Calculated properties

titanium selenide Ti3Se5 (C2/c), under uniaxial strain of +2.4% in the [010] direction by DFT-PBEsol -> D(E) averaged from about 0.4 eV below to about 0.4 eV above E_F 0.649 states/eV per atom, E_strained − E_unstrained 3.272 meV/atom, σ (uniaxial, tension positive) 2.436 GPa
Mo4AgCuAl10 intermetallic (Pmmm), neutral O_i, 32 atoms per supercell by WC -> D(E) averaged from about 0.4 eV below to about 0.4 eV above E_F 0.232 states/eV per atom
V10CuAu (C2/m) by DFT-HSE06 -> D(E) averaged from about 0.4 eV below to about 0.4 eV above E_F 0.662 states/eV per atom
BiSbU (P4/nmm), (001) in-plane biaxial strain of +2.4% by DFT (LDA) -> D(E) averaged from about 0.4 eV below to about 0.4 eV above E_F 2.417 states/eV per atom, maximum spin magnetic moment on a single atom 2.002 μB
Ti5Co6Ni intermetallic (C2/m), neutral Co_Ti (site 1 of 3), 24 atoms per supercell by DFT-r2SCAN -> D(E) averaged from about 0.4 eV below to about 0.4 eV above E_F 0.653 states/eV per atom, spin polarisation near the Fermi level -1.53 %, net magnetic moment of the simulation cell (spin only) 10.6 μB, maximum spin magnetic moment on a single atom 2.070 μB
A15 PdV3 (Pm-3n), Si_Pd, 12.5% Si doping by DFT-HSE06 -> D(E) averaged from about 0.4 eV below to about 0.4 eV above E_F 0.650 states/eV per atom
Hf3Ru2Ni intermetallic (I4/mmm), I4/mmm chemical order, 67% hetero-pairs by vdW-DF-C09 -> D(E) averaged from about 0.4 eV below to about 0.4 eV above E_F 0.654 states/eV per atom
Ti3Zn2O (P4132), Ga substituting for Zn, 1 in 8 by r2SCAN+rVV10 -> D(E) averaged from about 0.4 eV below to about 0.4 eV above E_F 0.777 states/eV per atom